Computed values

formula  space group  functional  result
Ba3Sr3Ca  P63/m  DFT (r2SCAN)  stiffness coefficient c11 22.2 GPa; stiffness coefficient c12 9.8 GPa; stiffness coefficient c13 2.5 GPa; stiffness coefficient c33 24.5 GPa; stiffness coefficient c44 6.7 GPa
Ba8IrAgAu2  P2/m  DFT (r2SCAN)  stiffness coefficient c44 9.3 GPa; stiffness coefficient c55 11.7 GPa; stiffness coefficient c66 8.3 GPa; stiffness coefficient c15 0.3 GPa; stiffness coefficient c25 -0.3 GPa
ScMg8Au6  R-3  DFT (r2SCAN)  stiffness coefficient c11 112 GPa; stiffness coefficient c12 61.9 GPa; stiffness coefficient c13 51.9 GPa; stiffness coefficient c33 126 GPa; stiffness coefficient c44 36.7 GPa; stiffness coefficient c14 0.1 GPa
SnN2Se2  C2/m  r²SCAN+rVV10  stiffness coefficient c11 74.9 GPa; stiffness coefficient c12 18.7 GPa; stiffness coefficient c13 3.4 GPa; stiffness coefficient c22 74.1 GPa; stiffness coefficient c23 4.2 GPa; stiffness coefficient c33 12.7 GPa
C9H10AsNO4  P-1  r²SCAN+rVV10  stiffness coefficient c45 -2.7 GPa; stiffness coefficient c46 -1.3 GPa; stiffness coefficient c56 5.2 GPa
YCuMgTe3  P21/m  r²SCAN+rVV10  stiffness coefficient c11 68.0 GPa; stiffness coefficient c12 23.4 GPa; stiffness coefficient c13 38.9 GPa; stiffness coefficient c22 116 GPa; stiffness coefficient c23 34.3 GPa; stiffness coefficient c33 52.4 GPa
BaIr2Al3  Cmcm  DFT (r2SCAN)  stiffness coefficient c44 72.1 GPa; stiffness coefficient c55 52.8 GPa; stiffness coefficient c66 43.7 GPa
ThOs2Ge2  I4/mmm  DFT (r2SCAN)  stiffness coefficient c11 280 GPa; stiffness coefficient c12 138 GPa; stiffness coefficient c13 123 GPa; stiffness coefficient c33 278 GPa; stiffness coefficient c44 82.7 GPa; stiffness coefficient c66 106 GPa
As2Se2S  C2/m  r²SCAN+rVV10  stiffness coefficient c46 1.4 GPa
C20H32Ag2N6O6P2  P-1  r²SCAN+rVV10  stiffness coefficient c44 8.8 GPa; stiffness coefficient c55 6.7 GPa; stiffness coefficient c66 8.6 GPa; stiffness coefficient c14 2.3 GPa; stiffness coefficient c15 -3.9 GPa; stiffness coefficient c16 -0.7 GPa
Mn2Rh4GaAl  P4/mmm  DFT (r2SCAN)  stiffness coefficient c11 337 GPa; stiffness coefficient c12 99.1 GPa; stiffness coefficient c13 160 GPa; stiffness coefficient c33 277 GPa; stiffness coefficient c44 119 GPa; stiffness coefficient c66 58.3 GPa
Zr2Mn2Ge2C  I4/mmm  DFT (r2SCAN)  stiffness coefficient c11 233 GPa; stiffness coefficient c12 79.2 GPa; stiffness coefficient c13 38.0 GPa; stiffness coefficient c33 278 GPa; stiffness coefficient c44 57.0 GPa; stiffness coefficient c66 109 GPa